Calculated properties

Q: What does r²SCAN+rVV10+SOC give for SrCuZn2Sn (space group Imm2, orthorhombic)?
A: The formation energy per atom is -0.29 eV per atom.

Q: What does r²SCAN+rVV10 give for Ru3Se5F2 (space group Pmma, orthorhombic)?
A: The formation energy per atom is -0.64 eV per atom.

Task: estimate the r²SCAN+rVV10 result for La4SbTe3 (space group I4/mmm, tetragonal).
Answer: formation energy per atom -1.79 eV per atom

Experiment gives Ag2CrO4 (Pnma) a formation enthalpy of -732 kJ/mol (298 K).
Q: What does DFT (r2SCAN) give for orthorhombic silver chromate?
A: The formation energy per atom is -1.15 eV per atom.

Task: estimate the r²SCAN+rVV10 result for CuP10 (space group P-1, triclinic).
Answer: formation energy per atom -0.07 eV per atom

Q: What does DFT (r2SCAN) give for BaSc2(SeO3)4 (space group P-1, triclinic)?
A: The formation energy per atom is -1.99 eV per atom.

Q: What does DFT (r2SCAN) give for Ta6RhSn (space group Pm-3)?
A: The formation energy per atom is -0.16 eV per atom.

Q: What does DFT (r2SCAN) give for In3AlPSb3 (space group P3m1)?
A: The formation energy per atom is -0.21 eV per atom.